r²SCAN gives SrZnGe [P63/mmc] an ε_2^inter(3 eV) of 8.4 and an ε_2^inter(5 eV) of 6.1. r²SCAN+U gives YCoTeO6 [P-31c] a phonon contribution to the Helmholtz free energy (T = 50 K) of 76 meV/atom, a phonon contribution to the Helmholtz free energy (T = 100 K) of 75 meV/atom, a phonon contribution to the Helmholtz free energy (T = 200 K) of 69 meV/atom, a phonon contribution to the Helmholtz free energy (T = 298 K) of 55 meV/atom, a phonon contribution to the Helmholtz free energy (T = 600 K) of -19 meV/atom and a phonon contribution to the Helmholtz free energy (T = 1000 K) of -172 meV/atom. HSE predicts that TiAlGe [P6̄2m] has a net magnetization of 0.20 μB/atom. HSE gives InGa5As6 [P31m] (-3% uniaxial strain along [11-20]) a computed band-gap energy of 0.94 eV. r²SCAN+rVV10 predicts that C13H14AgClN2O4S2 [P-1] has a bulk modulus K of 13 GPa. r²SCAN predicts that TiV₆Mo₂ [C2/m] (remark: metallic, and in good metals electrons carry most of the heat) has a Pugh's ratio B/G of 3.25, a longitudinal speed of sound of 5.61 km s⁻¹, a v_t of 2.62 km s⁻¹, a mean sound speed of 2.95 km s⁻¹, a T_Debye of 363 K and a minimum lattice thermal conductivity κ_min of 1.0 W m⁻¹ K⁻¹. SevenNet-l3i5 (machine-learned potential) gives SnGeSiO₆ [P312] (biaxially strained by -1.5% in the (0001) plane) (remark: without LO-TO splitting) a highest phonon wavenumber at q = 0 (without LO–TO splitting) of 741 cm-1. r²SCAN+rVV10 predicts that C₁₄H₁₂FeN₂O₆ [C2/c] has a cell volume per atom of 9.4 Å3/atom.